DFT results

PET-OMAD-S (machine-learned potential) predicts that RuCo2Al3 (space group P4/mmm, tetragonal) has an isotropic shear modulus μ (Hill approximation) of 113.5 GPa, a Young's modulus E in the Hill approximation of 283.2 GPa, an elastic stiffness c11 of 301.0 GPa, an elastic stiffness c12 of 130.1 GPa, an elastic stiffness c13 of 125.2 GPa and an elastic stiffness c33 of 318.1 GPa.
r2SCAN+D4 gives Sb3Se2 (space group C2/m, monoclinic) a sliding energy barrier of 3.35 meV Å⁻².